Crystal	Symmetry	System	Method	Remark	Result
monoclinic aluminum monoselenide (AlSe)	C2/m	at T = 300 K	r²SCAN+rVV10	-	lattice thermal conductivity (a) 2.2 W/(m K); lattice thermal conductivity (b) 15 W/(m K); lattice thermal conductivity (c) 2.9 W/(m K)
monoclinic PtS4Sn	P2/m	at T = 600 K	r²SCAN+rVV10	-	lattice thermal conductivity (a) 17 W/(m K); lattice thermal conductivity (b) 19 W/(m K); lattice thermal conductivity (c) 1.1 W/(m K)
tetragonal CoGa2Se4	I-4	at T = 300 K	DFT-r2SCAN	-	lattice thermal conductivity (a) 8.9 W/(m K); lattice thermal conductivity (b) 8.9 W/(m K); lattice thermal conductivity (c) 12 W/(m K)
Rb2MnSe2	Ibam	at 300 K	r²SCAN+rVV10	-	lattice thermal conductivity 1.1 W/(m K); isotopically pure lattice thermal conductivity 1.1 W/(m K); lattice thermal conductivity in 100 nm grains 0.93 W/(m K); lattice thermal diffusivity 0.91 mm²/s; isochoric heat capacity 1.25 MJ/(m³ K); heat capacity weighted anharmonic linewidth percent of frequency 2.9
monoclinic ErFMoO4	P21/c	at T = 600 K	DFT-r2SCAN	-	lattice thermal conductivity (a) 1.6 W/(m K); lattice thermal conductivity (b) 1.4 W/(m K); lattice thermal conductivity (c) 1.7 W/(m K)
ZrGeSe3S	Cmc21	at 300 K	r²SCAN+rVV10	-	lattice thermal conductivity 7.3 W/(m K); isotopically pure lattice thermal conductivity 7.6 W/(m K); lattice thermal conductivity in 100 nm grains 4.4 W/(m K); lattice thermal diffusivity 4.5 mm²/s; isochoric heat capacity 1.61 MJ/(m³ K); heat capacity weighted anharmonic linewidth percent of frequency 0.87
YPS4	I41/acd	at 300 K	DFT-r2SCAN	-	lattice thermal conductivity (a) 1.6 W/(m K); lattice thermal conductivity (b) 1.6 W/(m K); lattice thermal conductivity (c) 1.8 W/(m K)
Zn3BeO4	Pmn21	at 300 K	DFT-r2SCAN	-	lattice thermal conductivity (a) 19 W/(m K); lattice thermal conductivity (b) 17 W/(m K); lattice thermal conductivity (c) 22 W/(m K)
pyrochlore terbium stannate	-	at T = 600 K	DFT-r2SCAN	-	lattice thermal conductivity 2.1 W/(m K); isotopically pure lattice thermal conductivity 2.1 W/(m K); lattice thermal conductivity in 100 nm grains 1.7 W/(m K); lattice thermal diffusivity 0.70 mm²/s; isochoric heat capacity 3.00 MJ/(m³ K); heat capacity weighted anharmonic linewidth percent of frequency 7.6
rhombohedral AsAu3S3	R3c	at T = 600 K	DFT-r2SCAN	-	lattice thermal conductivity (a) 0.39 W/(m K); lattice thermal conductivity (b) 0.39 W/(m K); lattice thermal conductivity (c) 0.46 W/(m K)
monoclinic FeO8P2Zn	P21/m	at T = 600 K	r²SCAN+U	metallic, and in good metals electrons carry most of the heat; the lattice part leaves out scattering by electrons, so may be too high	lattice thermal conductivity 1.7 W/(m K); isotopically pure lattice thermal conductivity 1.7 W/(m K); lattice thermal conductivity in 100 nm grains 1.5 W/(m K); lattice thermal diffusivity 0.53 mm²/s; isochoric heat capacity 3.20 MJ/(m³ K); heat capacity weighted anharmonic linewidth percent of frequency 6.1
tetragonal Cr2O6Sr3	I4/mmm	at T = 600 K	r²SCAN+U	-	lattice thermal conductivity (a) 3.2 W/(m K); lattice thermal conductivity (b) 3.2 W/(m K); lattice thermal conductivity (c) 1.9 W/(m K)
Mg3ZnV8O16	C2	at 600 K	r²SCAN+U	-	lattice thermal conductivity (a) 11 W/(m K); lattice thermal conductivity (b) 11 W/(m K); lattice thermal conductivity (c) 11 W/(m K)
cubic AuCr4InS8	F-43m	at T = 600 K	DFT-r2SCAN	-	lattice thermal conductivity 1.6 W/(m K); isotopically pure lattice thermal conductivity 1.6 W/(m K); lattice thermal conductivity in 100 nm grains 1.3 W/(m K); lattice thermal diffusivity 0.77 mm²/s; isochoric heat capacity 2.11 MJ/(m³ K); heat capacity weighted anharmonic linewidth percent of frequency 4.4
InAlTeO6	P-31c	at 300 K	DFT-r2SCAN	-	lattice thermal conductivity (a) 16 W/(m K); lattice thermal conductivity (b) 16 W/(m K); lattice thermal conductivity (c) 15 W/(m K)
hexagonal AlNiS7Y3	P63	at T = 300 K	DFT-r2SCAN	-	lattice thermal conductivity 2.0 W/(m K); isotopically pure lattice thermal conductivity 2.0 W/(m K); lattice thermal conductivity in 100 nm grains 1.4 W/(m K); lattice thermal diffusivity 1.1 mm²/s; isochoric heat capacity 1.83 MJ/(m³ K); heat capacity weighted anharmonic linewidth percent of frequency 2.0